P4$_2$/nmc HfO$_2$(001)/P6$_3$mc CdSe(10$\bar{1}$0) by r2SCAN+rVV10 with HSE06 band edges → ΔE$_v$ (HfO$_2$ relative to CdSe) -2.51 eV, ΔE$_c$ (HfO$_2$ relative to CdSe) 2.34 eV
Ba$_3$KO$_2$ (Pmmn, orthorhombic) by r2SCAN → absolute reflectance anisotropy between polarizations at 633 nm 31 points, mean imaginary relative permittivity ε″ due to interband transitions in the 800–2500 nm range 9.3, mean absorption cross section per unit volume of a small sphere in water at wavelengths from 700 to 1350 nm 36.9 μm² per μm³, mean absorption cross section per unit volume of a small sphere in water at wavelengths from 400 to 700 nm 23.4 μm² per μm³